C16H14N2OS (space group P21) / r²SCAN+rVV10 / elastic stiffness C11 26.2 GPa / elastic stiffness C12 8.3 GPa / elastic stiffness C13 4.2 GPa / elastic stiffness C22 20.6 GPa / elastic stiffness C23 6.7 GPa / elastic stiffness C33 20.7 GPa